First-principles data

tetragonal CuNiPt6 (#139) was studied in PBEsol, where its DOS within ~0.2 eV of EF equals 1.507 states/eV per atom.

Within v2-sregTM, Hf2ZrO (Cc) (+1% biaxial strain in the (001) plane) is found to have a DOS within ~0.2 eV of EF of 0.341 states/eV per atom.